{"formula": "AlCNb2 MAX phase", "xc": "DFT (r2SCAN)", "conventional cell volume (8 atoms) [Å³]": 116.4, "volume per atom [Å³]": 14.55}
{"formula": "monoclinic NbO15P5", "sg": "C2", "xc": "DFT (r2SCAN)", "conventional cell volume (Z = 2) [Å³]": 582.1}
{"formula": "tetragonal CoKN", "sg": "P42/mmc", "xc": "DFT (r2SCAN)", "volume of the conventional unit cell [Å³]": 114.2, "number of atoms in the cell": 6}
{"formula": "PbTiTeO6", "sg": "P312", "xc": "SevenNet-0 (machine-learned potential)", "unit cell volume (9 atoms) [Å³]": 131.1}
{"formula": "AgBiBa6N2", "sg": "P-6m2", "xc": "DFT (PBEsol)", "volume of the conventional unit cell (Z = 1) [Å³]": 323.6, "volume per atom [Å³]": 32.36}
{"formula": "tetragonal Ir2TaV", "sg": "I4mm", "xc": "DFT (r2SCAN)", "cell volume (32 atoms) [Å³]": 474.9}
{"formula": "LiZnInF6", "sg": "P321", "xc": "r2SCAN+rVV10", "volume of the unit cell [Å³]": 311.6, "number of formula units Z": 3, "volume per atom [Å³]": 11.54}
{"formula": "rhombohedral Ca2Fe3O24P6Sb", "sg": "R3", "xc": "r2SCAN+U", "cell volume V (hexagonal axes, Z = 3) [Å³]": 1396}
{"formula": "cubic CRh3Sc", "sg": "Pm-3m", "xc": "DFT (r2SCAN)", "unit-cell volume (5 atoms) [Å³]": 67.40}
{"formula": "triclinic C14H15ClN4O", "sg": "P-1", "xc": "r2SCAN+rVV10", "volume of the unit cell (Z = 2) [Å³]": 667.1}
{"formula": "tetragonal AgAlSc4Se8", "sg": "P-42m", "xc": "SevenNet-l3i5 (machine-learned potential)", "unit cell volume [Å³]": 429.8, "number of atoms in the cell": 14}
{"formula": "LiCuZnHfS4", "sg": "P222", "xc": "SevenNet-0 (machine-learned potential)", "unit cell volume [Å³]": 167.2, "number of atoms in the cell": 8, "volume per atom [Å³]": 20.90}
{"formula": "cubic MoRu", "sg": "Pm-3m", "xc": "DFT (PBEsol)", "cell volume V (2 atoms) [Å³]": 29.12}
{"formula": "tetragonal As2CuGa3Se2", "sg": "P-4m2", "xc": "hybrid DFT (HSE06)", "cell volume V (8 atoms) [Å³]": 180.5, "volume per atom [Å³]": 22.56}
{"formula": "orthorhombic Y2Fe2C2H", "sg": "Pmmm", "xc": "DFT (r2SCAN)", "unit cell volume [Å³]": 94.57, "number of atoms in the cell": 7, "volume per atom [Å³]": 13.51}
{"formula": "tetragonal GeHfTe", "sg": "P4/nmm", "xc": "MACE-MPA-0 (machine-learned potential)", "unit-cell volume (6 atoms) [Å³]": 126.5}